DFT results

formula & space group & theory & remark & total spin moment [μB per formula unit] \\
\hline
TiPd3 & I4/mmm & GGA-PBEsol & - & 0.00 \\
LaIn3 & Pm-3m & r²SCAN & - & 0.00 \\
Ba5Mn3O12Cl apatite & - & r2SCAN+U & - & 2.00 \\
SrPdMnGe2 & F222 & GGA-PBEsol & another spin order may be lower & 3.10 \\